First-principles data

| crystal | space group | case | functional | result |
|---|---|---|---|---|
| AgNbO(SeO3)2 | Cmcm, orthorhombic | neutral O vacancy, site 8g at 0.15 0.04 0.25, O-rich | r2SCAN+rVV10 | unrelaxed E_form 2.57 eV; net moment change 0.0 μB |
| La3Ge6N11 | P4bm, tetragonal | neutral La vacancy, site 4c at 0.18 0.68 0.01, La-rich | r2SCAN | unrelaxed E_form 11.37 eV; net moment change 1 μB |
| ScHf3C2S2 | P3m1, trigonal | neutral Hf vacancy, site 1b at 1/3 2/3 0.5, Hf-rich | r2SCAN | unrelaxed E_form 4.31 eV; net moment change 0.0 μB |
| M-YTaO4 | C2/c | neutral O vacancy, site 8f at 0.24 0.47 0.21, O-rich | r2SCAN | unrelaxed E_form 6.47 eV; net moment change 0.0 μB |
| Ag2ZnSiS4 | Pc | neutral S vacancy, site 2a at 0.41 0.32 0.27, S-rich | r2SCAN | unrelaxed E_form 3.80 eV; net moment change 0.0 μB |
| Mo2Se3S | P3m1, trigonal | neutral S vacancy, S-rich | r2SCAN+rVV10 | unrelaxed E_form 3.55 eV; net moment change 0.0 μB |
| Sc6IrTe2 | P-62m, hexagonal | neutral Ir vacancy, Ir-rich | r2SCAN | unrelaxed E_form 3.37 eV |
| Cd4Te3Se | P-43m, cubic | neutral Se vacancy, Se-rich | r2SCAN+rVV10 | unrelaxed E_form 3.90 eV; net moment change 0.0 μB |
| SiC | P6_3mc, hexagonal | neutral C vacancy, site 2b at 1/3 2/3 0.36, C-rich | r2SCAN | unrelaxed E_form 5.18 eV |
| BiTa7O19 | P-6c2, hexagonal | neutral O vacancy, site 4h at 1/3 2/3 0.17, O-rich | r2SCAN | unrelaxed E_form 5.61 eV; net moment change 0.0 μB |